First-principles data

[r2SCAN+rVV10] calcite CaCO3 in R-3c: magnetic moment = 0.00 μB per formula unit
[r2SCANh] In2(CN2)3 in P312: magnetic moment = 0.00 μB per formula unit
[rVV10] V2Pt2Se5Te3 in P3m1 (remark: another spin order may be lower): magnetic moment = 2.48 μB per formula unit
[r2SCAN] HfRhGe in Pnma: magnetic moment = 0.00 μB per formula unit